The (11-20) surface of hexagonal Ti2 Zr1 [P6/mmm] was studied in r2SCAN, where its work function φ equals 4.2 eV.